## LaIrB [P213]
DFT (PBE) results
unit cell volume (Z = 4): 217.4 Å³

## hexagonal vanadium gold antimonide V₂Au₃Sb₄ [P6₃/mmc]
r2SCAN meta-GGA results
unit-cell volume: 381.6 Å³
number of formula units Z: 2

## tetragonal CsAgCl₂
rev-vdW-DF2 results
cell volume: 250.5 Å³
number of atoms in the cell: 8

## cubic WRu intermetallic [Pm3̄m]
DFT-LDA results
remark: doubtful
cell volume V: 29.09 Å³
number of formula units Z: 1